{"compound": "tetragonal Co4Pt5In", "space_group": "P4/mmm", "method": "LDA", "remark": "doubtful: it includes the strain energy of another functional's geometry", "formation energy per atom [eV/atom]": -0.05}
{"compound": "rhombohedral Zr5Sn2C3", "space_group": "R-3m", "method": "r²SCAN", "net magnetic moment μ [μB/atom]": 0.00}
{"compound": "orthorhombic Tl3V2Cl7", "space_group": "Cmmm", "method": "r2SCAN+U+rVV10 shifted to the HSE06 gap", "threshold energy for direct absorption of 1 per micrometer [eV]": 3.27, "theoretical onset energy in excess of the band gap E_g [eV]": 0.33, "threshold energy for direct absorption of 10 per micrometer [eV]": 5.11, "α_direct at λ = 589 nm [per μm]": 0.00, "ideal solar cell efficiency for a 0.5 μm thick absorber with direct absorption only [%]": 2.6}
{"compound": "TeOF2", "space_group": "P21", "system": "holes", "method": "HSE06 with spin–orbit coupling", "thermoelectric power at room temperature and a carrier density of 1e+18 cm⁻³ [μV K⁻¹]": 631, "thermoelectric power at room temperature and a carrier density of 1e+19 cm⁻³ [μV K⁻¹]": 433, "thermoelectric power at room temperature and a carrier density of 1e+20 cm⁻³ [μV K⁻¹]": 239, "thermoelectric power at room temperature and a carrier density of 1e+21 cm⁻³ [μV K⁻¹]": 79}
{"compound": "monoclinic K2CuTe2", "space_group": "C2/m", "method": "r2SCAN+rVV10", "spectral extent of optical hyperbolicity [eV]": 0.84, "average imaginary part of the interband relative permittivity (800–2500 nm)": 8.5}
{"compound": "trigonal Na6CaTi7Te14", "space_group": "P-3", "system": "double counting: fixed, bands: r2scan, kelvin: 600", "method": "r2SCAN+DMFT at 600 K with a fixed double counting, paramagnetic", "DMFT spectral gap in the paramagnetic state [eV]": 0.0, "largest PM-state long-lived site magnetic moment along one axis calculated with DMFT [μ_B]": 0.90, "max. local √⟨m_z²⟩ (DMFT) [μ_B]": 1.68}
{"compound": "tetragonal ScVP(101) surface", "space_group": "P4/nmm", "system": "a half-occupied layer of Sc termination above Sc", "method": "r²SCAN", "WF [eV]": 3.18}
{"compound": "tetragonal CdBeS2", "space_group": "P-4m2", "system": "at 600 K", "method": "r²SCAN", "frequency ω at which the normalized cumulative κ_L of 100 nm grains reaches 50% [cm^-1]": 82, "frequency ω at which the normalized cumulative κ_L of 100 nm grains reaches 90% [cm^-1]": 234}